crystal, symmetry, case, method, remark, result
Ti2Ni3Al, P4/mmm, -, hybrid DFT (HSE06), -, lowest ω_opt(Γ) (< 0 if imaginary) -109.8 cm^-1
YPdGa2, R-3m, -, MACE-MPA-0 (machine-learned potential), -, lowest ω_opt(Γ) (< 0 if imaginary) 87.30 cm^-1
Pb2Se3, R-3m, -, rVV10, -, lowest ω_opt(Γ) (< 0 if imaginary) 37.08 cm^-1
C15 TiCo2, Fd-3m, -, HISS+SOC, -, lowest ω_opt(Γ) (< 0 if imaginary) -97.79 cm^-1
MnFePdGa, F-43m, -, DFT (r2SCAN), doubtful, lowest ω_opt(Γ) (< 0 if imaginary) 170.0 cm^-1
InGa2Ge, P4/mmm, -, DFT-PBEsol, -, lowest ω_opt(Γ) (< 0 if imaginary) 12.19 cm^-1
TaS2, R-3m, -1.6% uniaxial strain along [1-100], r²SCAN+D3(BJ), -, lowest ω_opt(Γ) (< 0 if imaginary) 225.2 cm^-1
PdCaF6, R-3, -, DFT-PBEsol, -, lowest ω_opt(Γ) (< 0 if imaginary) 98.08 cm^-1
bismuth dioxide (BiO2), C2/c, -, r²SCAN+D4, -, lowest ω_opt(Γ) (< 0 if imaginary) 57.62 cm^-1; mean electronic dielectric constant ε_∞ 6.298; static refractive index n(0) averaged over directions 2.510
SrAgO2, C2/m, +2.4% uniaxial deformation along [001], r²SCAN+D3(BJ), -, lowest ω_opt(Γ) (< 0 if imaginary) 63.99 cm^-1
TiPd4, I4/m, at the lattice parameters of CrPd4, MACE-MPA-0 (machine-learned potential), -, lowest ω_opt(Γ) (< 0 if imaginary) 111.0 cm^-1
ordered Cs0.5Na0.5InSi, P4mm, -, DFT-PBEsol, -, lowest ω_opt(Γ) (< 0 if imaginary) 44.31 cm^-1